Task: estimate the r2SCAN result for tetragonal OsFeLa2N5 (space group P4/mmm, #123).
Answer: shear modulus 89 GPa and Young's modulus 236 GPa

Q: What does r2SCAN+rVV10 give for orthorhombic Ir3GaSe5 (space group Pmn21, #31)?
A: The shear modulus is 79 GPa and the Young's modulus is 200 GPa.